Calculated properties

- Sr2Sc2O5 [Pbam]: r²SCAN magnetic moment per formula unit 0.00 μB
- VNi₂Pb [Fm-3m]: revPBE (remark: another spin order may be lower) magnetic moment 1.82 μB/formula unit
- HfNi₂Cu₄Ga₆ [Immm]: GGA-PBEsol total magnetization 0.00 μB per formula unit
- Pt3Fe2Ni [Pmm2]: GGA-PBEsol (remark: another spin order may be lower) total magnetic moment per formula unit 7.20 μB
- Ti₄Ni₇Ga₂ [Pbam]: GGA-PBE magnetic moment 0.00 μB per formula unit
- GdMnGe₂O₇ [Cmme]: r2SCAN+U (remark: the magnetic order is undecided) magnetic moment 0.00 μB/formula unit
- HfTiVSe₆ [P3m1]: vdW-DF-C09 (remark: another spin order may be lower) magnetic moment 1.07 μB/formula unit
- V₂MoWO₁₀ [P-4]: r2SCAN+D3(BJ) (remark: not the ground state) magnetic moment 2.00 μB per formula unit
- CoPd₃Al₆ [P3m1]: r²SCAN magnetic moment per formula unit 0.00 μB
- Np₂Te₅ [P4₂/nmc]: r²SCAN (remark: doubtful: the k-mesh, or the interpolation on it, may be too coarse; another spin order may be lower) magnetic moment 6.41 μB/formula unit
- Tm₂NiAs₂ [P6₃/mmc]: r²SCAN (remark: 4f moments left out) total magnetic moment 0.00 μB/formula unit
- MgCu2-type ZrFe₂: HISS net magnetic moment 3.95 μB/formula unit
- CuIn(CO₃)₂ [R-3]: HSE net magnetic moment per f.u. 0.00 μ_B
- Co₃Ni [P6₃/mmc]: r²SCAN net moment 6.06 μB/formula unit
- ScTiFe₂Re₂ [Imm2]: r²SCAN (remark: doubtful; another spin order may be lower) magnetic moment 4.20 μB/formula unit
- CuMn₂BiSe₄ [Cm]: LDA magnetic moment 0.00 μB/formula unit
- Li₄NpO₅ [I4/m]: PBEsol+U (remark: other calculations of this phase find no net moment) total magnetic moment 1.0 μB/formula unit
- MnPdNi₂ [P4/mmm]: r2SCAN+rVV10 total magnetic moment 5.48 μB/formula unit
- Rh₃In₂Al [Cmmm]: r2SCAN+rVV10 net magnetic moment 0.00 μB/formula unit
- Ba₂NiPtO₆ [P2₁/m]: r2SCAN+U net magnetic moment 0.00 μB/formula unit
- V₃SbO₁₀ [P4/n]: r2SCAN+rVV10 total spin moment per formula unit 0.00 μB
- Re2S3Se [P3m1]: LDA (VWN) total magnetic moment 0.00 μB per formula unit
- Zn₂GeO₄ (zinc germanate) [Pnma]: HSE magnetic moment per formula unit 0.00 μB
- FeSb₂F₈ [C2/m]: r²SCAN (remark: another spin order may be lower) total spin moment 4.00 μB per formula unit
- CaTiAsCl [Pmm2]: revPBE (remark: another spin order may be lower) total magnetic moment 1.97 μB per formula unit
- LiSrGaAl₂N₄ [P-1]: r²SCAN net magnetic moment 0.00 μB/formula unit
- YRu2Si2 [I4/mmm]: r²SCAN magnetic moment per formula unit 0.00 μB
- NaB₂O₂N [Fmm2]: r2SCAN+rVV10 total spin moment 0.00 μB/formula unit
- Tl₂MnSnS₄ [I-42m]: r2SCAN+rVV10 magnetic moment per formula unit 0.00 μB
- Ti₄ZnN₂ [R-3m]: r²SCAN (remark: the magnetic order is undecided) total magnetic moment per formula unit 0.55 μB
- Na₅Si(PO₄)₃ [R32]: r²SCAN magnetic moment 0.00 μB per formula unit
- BaGeP₂Se₆ [P2₁]: r2SCAN+rVV10 net moment per formula unit 0.00 μB